compound & space group & theory & result \\
\hline
yttrium platinum silicide (YPtSi$_2$) & Immm & r²SCAN & Y 4d partial density of states at the Fermi level per eV per Y atom 0.33; Pt 5d partial density of states at the Fermi level per eV per Pt atom 0.10; Si 3p partial density of states at the Fermi level per eV per Si atom 0.15 \\
SrAu10Sn & Pmmm & r²SCAN & Sr 4d partial density of states at the Fermi level per eV per Sr atom 0.32; Au 5d partial density of states at the Fermi level per eV per Au atom 0.10; Sn 5s partial density of states at the Fermi level per eV per Sn atom 0.067; Sn 5p partial density of states at the Fermi level per eV per Sn atom 1.24 \\